Ba2ScTiS6 (space group R-3m); r2SCAN meta-GGA; ΔEf -1.94 eV per atom
MgV2O5 (space group Cmcm); DFT (PBEsol); ΔEf -2.48 eV per atom
CoRhSe4 (space group P2/m); r2SCAN+rVV10; ΔEf -0.37 eV per atom
FeNiAu2 (space group P4mm); r2SCAN meta-GGA; ΔEf 0.03 eV per atom
triclinic CuWO4; r2SCAN meta-GGA; ΔEf -1.79 eV per atom; vs experiment: formation enthalpy = -1105 kJ/mol (298 K)
Sc4Se5 (space group C2/c); r2SCAN+rVV10; ΔEf -1.97 eV per atom
ScNi15Zn4 (space group P4/mmm); r2SCAN meta-GGA; ΔEf -0.15 eV per atom
Zr3Rh2Ag (space group P4/mmm); r2SCAN meta-GGA; ΔEf -0.53 eV per atom
V4O5 (space group I4/m); HSE06 hybrid DFT; ΔEf -2.63 eV per atom
ScSn (space group Cmcm); r2SCAN meta-GGA; ΔEf -0.66 eV per atom
MnSn2Se3 (space group Pnma); r2SCAN+rVV10; ΔEf -0.53 eV per atom
Sn3Se4 (space group R-3m); r2SCAN+rVV10; ΔEf -0.42 eV per atom
Ca2Ni3O8 (space group C2/m); r2SCAN+rVV10; ΔEf -1.75 eV per atom
KAc5Se8 (space group I-4); r2SCAN+rVV10; ΔEf -2.33 eV per atom
Mg3Zn2CdSe3Te3 (space group Cm); r2SCAN meta-GGA; ΔEf -0.98 eV per atom
EuZn2GaSi (space group I4mm); PET-OMat-S (machine-learned potential); ΔEf -0.42 eV per atom
Ni2P5O15 (space group P2/c); r2SCAN+U; ΔEf -2.10 eV per atom
Np2BrF6 (space group C2/m); r2SCAN+U; ΔEf -3.68 eV per atom
RhPd2Pt2 (space group C2/m); r2SCAN meta-GGA; ΔEf -0.01 eV per atom
AlHfVO6 (space group P2_1/c); r2SCAN meta-GGA; ΔEf -3.14 eV per atom
Ru2NbIn (space group P4/mmm); r2SCAN meta-GGA; ΔEf -0.33 eV per atom
InTi2OTe2 (space group P4/mmm); r2SCAN meta-GGA; ΔEf -1.33 eV per atom
Ca3Ir4Si4 (space group I-43m); r2SCAN meta-GGA; ΔEf -0.97 eV per atom
Zr12Si3O28(PO4)F (space group P1), non-spin-polarized; r2SCAN meta-GGA; ΔEf -3.45 eV per atom